| compound | space group | theory | result |
|---|---|---|---|
| HfTi2Fe9 | R-3m | r2SCAN | absolute value of the nuclear quadrupole coupling constant of titanium 1.82 MHz; highest nuclear quadrupole resonance frequency of titanium 0.391 MHz |
| ScMo4 | #87 | r2SCAN | absolute value of the nuclear quadrupole coupling constant of molybdenum 2.46 MHz; highest nuclear quadrupole resonance frequency of molybdenum 0.681 MHz |
| TiAuGa2 | P4/mmm | r2SCAN | absolute value of the nuclear quadrupole coupling constant of gallium 31.2 MHz; highest nuclear quadrupole resonance frequency of gallium 15.7 MHz |
| Ruddlesden–Popper Li2La2Ti3O10 | - | r2SCAN | absolute value of the nuclear quadrupole coupling constant of lanthanum 8.76 MHz; highest nuclear quadrupole resonance frequency of lanthanum 1.88 MHz |
| Eu(HF2)2 | Fddd | r2SCAN | absolute value of the nuclear quadrupole coupling constant of hydrogen 0.061 MHz; highest nuclear quadrupole resonance frequency of hydrogen 0.045 MHz; principal EFG component Vzz at the F site 10.7 ×10²¹ V/m²; EFG asymmetry (F) 0.30 |
| MgSc2Se3 | Immm | r2SCAN | absolute value of the nuclear quadrupole coupling constant of scandium 1.69 MHz; highest nuclear quadrupole resonance frequency of scandium 0.328 MHz |
| La2MgCBi | #123 | r2SCAN+rVV10 | absolute value of the nuclear quadrupole coupling constant of magnesium 23.3 MHz; highest nuclear quadrupole resonance frequency of magnesium 7.00 MHz; principal EFG component Vzz at the C site 2.24 ×10²¹ V/m²; EFG asymmetry (C) 0.00; principal EFG component Vzz at the Bi site -29.9 ×10²¹ V/m²; EFG asymmetry (Bi) 0.00 |
| tetragonal cesium pertechnetate | - | r2SCAN | absolute value of the nuclear quadrupole coupling constant of technetium 2.37 MHz; highest nuclear quadrupole resonance frequency of technetium 0.395 MHz; principal EFG component Vzz at the O site 3.32 ×10²¹ V/m²; EFG asymmetry (O) 0.07; absolute value of the nuclear quadrupole coupling constant of oxygen 2.05 MHz; highest nuclear quadrupole resonance frequency of oxygen 0.616 MHz |
| Rb2LiAlH6 | #164 | r2SCAN | absolute value of the nuclear quadrupole coupling constant of lithium 0.017 MHz; highest nuclear quadrupole resonance frequency of lithium 0.008 MHz; principal EFG component Vzz at the Al site -0.75 ×10²¹ V/m²; EFG asymmetry (Al) 0.00; absolute value of the nuclear quadrupole coupling constant of aluminum 2.67 MHz; highest nuclear quadrupole resonance frequency of aluminum 0.801 MHz |
| K2Cu2TiTe4 | #21 | r2SCAN+rVV10 | absolute value of the nuclear quadrupole coupling constant of titanium 2.71 MHz; highest nuclear quadrupole resonance frequency of titanium 0.580 MHz; principal EFG component Vzz at the Te site 13.5 ×10²¹ V/m²; EFG asymmetry (Te) 0.66 |
| Rb2TiSi3O9 | P63/m | r2SCAN | absolute value of the nuclear quadrupole coupling constant of titanium 6.92 MHz; highest nuclear quadrupole resonance frequency of titanium 1.48 MHz; principal EFG component Vzz at the Si site 3.47 ×10²¹ V/m²; EFG asymmetry (Si) 0.89 |
| Ba2AgO2Cl2 | #139 | r2SCAN | absolute value of the nuclear quadrupole coupling constant of chlorine 0.540 MHz; highest nuclear quadrupole resonance frequency of chlorine 0.270 MHz |
| CsCaGaS3 | Cmcm | r2SCAN+rVV10 | absolute value of the nuclear quadrupole coupling constant of calcium 1.56 MHz; highest nuclear quadrupole resonance frequency of calcium 0.331 MHz; principal EFG component Vzz at the Ga site -10.1 ×10²¹ V/m²; EFG asymmetry (Ga) 0.25; absolute value of the nuclear quadrupole coupling constant of gallium 41.8 MHz; highest nuclear quadrupole resonance frequency of gallium 21.1 MHz |
| LiNiPaS3 | #11 | r2SCAN | absolute value of the nuclear quadrupole coupling constant of nickel 13.1 MHz; highest nuclear quadrupole resonance frequency of nickel 6.77 MHz |
| SrCaMnGaO5 | #5 | r2SCAN+U | absolute value of the nuclear quadrupole coupling constant of calcium 1.69 MHz; highest nuclear quadrupole resonance frequency of calcium 0.336 MHz; principal EFG component Vzz at the Ga site -8.74 ×10²¹ V/m²; EFG asymmetry (Ga) 0.04; absolute value of the nuclear quadrupole coupling constant of gallium 36.1 MHz; highest nuclear quadrupole resonance frequency of gallium 18.1 MHz |
| CsK2SbI6 | R3 | r2SCAN+rVV10 | absolute value of the nuclear quadrupole coupling constant of antimony 5.31 MHz; highest nuclear quadrupole resonance frequency of antimony 1.59 MHz |
| InCrSe3 | P21/m | r2SCAN+rVV10 | absolute value of the nuclear quadrupole coupling constant of chromium 2.04 MHz; highest nuclear quadrupole resonance frequency of chromium 1.12 MHz |
| SrPdAg | #63 | r2SCAN | absolute value of the nuclear quadrupole coupling constant of palladium 132 MHz; highest nuclear quadrupole resonance frequency of palladium 36.1 MHz; principal EFG component Vzz at the Ag site 12.1 ×10²¹ V/m²; EFG asymmetry (Ag) 0.19 |
| Sr2Ir3PdSn4 | #115 | r2SCAN | absolute value of the nuclear quadrupole coupling constant of palladium 137 MHz; highest nuclear quadrupole resonance frequency of palladium 41.2 MHz |
| CsSb4O6Br | P6/mmm | r2SCAN+rVV10 | absolute value of the nuclear quadrupole coupling constant of antimony 412 MHz; highest nuclear quadrupole resonance frequency of antimony 124 MHz; principal EFG component Vzz at the O site 7.79 ×10²¹ V/m²; EFG asymmetry (O) 0.79; absolute value of the nuclear quadrupole coupling constant of oxygen 4.82 MHz; highest nuclear quadrupole resonance frequency of oxygen 1.32 MHz |
| MnFe2CoP2 | #26 | r2SCAN | absolute value of the nuclear quadrupole coupling constant of cobalt 10.9 MHz; highest nuclear quadrupole resonance frequency of cobalt 2.33 MHz |
| NaLiMnCl4 | #74 | r2SCAN+U | absolute value of the nuclear quadrupole coupling constant of lithium 0.027 MHz; highest nuclear quadrupole resonance frequency of lithium 0.014 MHz; principal EFG component Vzz at the Mn site -2.79 ×10²¹ V/m²; EFG asymmetry (Mn) 0.22; absolute value of the nuclear quadrupole coupling constant of manganese 22.2 MHz; highest nuclear quadrupole resonance frequency of manganese 6.61 MHz |
| Ti3CPN | #164 | r2SCAN | absolute value of the nuclear quadrupole coupling constant of nitrogen 0.043 MHz; highest nuclear quadrupole resonance frequency of nitrogen 0.032 MHz |
| Fe3SnGe | #166 | r2SCAN | absolute value of the nuclear quadrupole coupling constant of germanium 35.7 MHz; highest nuclear quadrupole resonance frequency of germanium 5.95 MHz |
| BaMg2Bi2 | #164 | r2SCAN+rVV10 | absolute value of the nuclear quadrupole coupling constant of magnesium 0.572 MHz; highest nuclear quadrupole resonance frequency of magnesium 0.172 MHz; principal EFG component Vzz at the Bi site -0.93 ×10²¹ V/m²; EFG asymmetry (Bi) 0.00; absolute value of the nuclear quadrupole coupling constant of bismuth 9.49 MHz; highest nuclear quadrupole resonance frequency of bismuth 1.58 MHz |
| ZrCo2RuB | #123 | r2SCAN | absolute value of the nuclear quadrupole coupling constant of cobalt 44.0 MHz; highest nuclear quadrupole resonance frequency of cobalt 9.41 MHz; principal EFG component Vzz at the Ru site -8.97 ×10²¹ V/m²; EFG asymmetry (Ru) 0.00; absolute value of the nuclear quadrupole coupling constant of ruthenium 99.8 MHz; highest nuclear quadrupole resonance frequency of ruthenium 29.9 MHz |
| MgTiSiO5 | #9 | r2SCAN | absolute value of the nuclear quadrupole coupling constant of titanium 35.1 MHz; highest nuclear quadrupole resonance frequency of titanium 7.01 MHz; principal EFG component Vzz at the Si site -1.19 ×10²¹ V/m²; EFG asymmetry (Si) 0.83 |
| Y3CuS2 | #71 | r2SCAN | absolute value of the nuclear quadrupole coupling constant of sulfur 0.262 MHz; highest nuclear quadrupole resonance frequency of sulfur 0.133 MHz |
| Ca2Rh3PdGa4 | #115 | r2SCAN | absolute value of the nuclear quadrupole coupling constant of palladium 155 MHz; highest nuclear quadrupole resonance frequency of palladium 46.4 MHz |
| CuRuO3F | P-1 | r2SCAN+U | absolute value of the nuclear quadrupole coupling constant of ruthenium 63.0 MHz; highest nuclear quadrupole resonance frequency of ruthenium 16.8 MHz; principal EFG component Vzz at the F site 10.6 ×10²¹ V/m²; EFG asymmetry (F) 0.80 |
| KBa4Bi3O | #140 | r2SCAN+rVV10 | absolute value of the nuclear quadrupole coupling constant of barium 48.4 MHz; highest nuclear quadrupole resonance frequency of barium 27.2 MHz; principal EFG component Vzz at the O site -0.28 ×10²¹ V/m²; EFG asymmetry (O) 0.00; absolute value of the nuclear quadrupole coupling constant of oxygen 0.174 MHz; highest nuclear quadrupole resonance frequency of oxygen 0.052 MHz |
| Cs2KInBi2 | #72 | r2SCAN+rVV10 | absolute value of the nuclear quadrupole coupling constant of potassium 2.96 MHz; highest nuclear quadrupole resonance frequency of potassium 1.60 MHz; principal EFG component Vzz at the In site 1.28 ×10²¹ V/m²; EFG asymmetry (In) 0.51; absolute value of the nuclear quadrupole coupling constant of indium 23.8 MHz; highest nuclear quadrupole resonance frequency of indium 3.89 MHz |